{"formula": "Ti2VO6", "sg": "Pnnm", "case": "at 300 K", "xc": "r2SCAN+U", "lattice thermal conductivity κ_L [W/(m K)]": 5.2, "isotopically pure lattice thermal conductivity [W/(m K)]": 5.2, "lattice contribution to the thermal conductivity with 100 nm grains [W/(m K)]": 3.8, "thermal diffusivity α (lattice only) [mm²/s]": 1.8, "volumetric specific heat at constant volume [MJ/(m³ K)]": 2.81, "heat-capacity-weighted anharmonic linewidth-to-frequency ratio in percent": 4.4}
{"formula": "trigonal Ba3HfSn2O9", "sg": "P-3m1", "xc": "DFT-r2SCAN", "effective LO phonon energy ħω_LO [meV]": 62}
{"formula": "orthorhombic La4BiTe3", "sg": "Cmmm", "xc": "r2SCAN+rVV10", "bandgap calculated with spin–orbit coupling (SOC) [eV]": 0.00}
{"formula": "LaPtZn", "sg": "P-6m2", "xc": "DFT-PBEsol", "minimum optical phonon frequency ω_min at the Γ point (imaginary modes negative) [cm^-1]": 73.37, "phonon-limited in-plane resistivity ρ_ab at 300 K [uOhm cm]": 29.30, "c-axis electron-phonon resistivity at 300 K [uOhm cm]": 41.50, "electron-phonon coupling constant λ": 0.608, "electron MFP at 300 K [nm]": 4.494}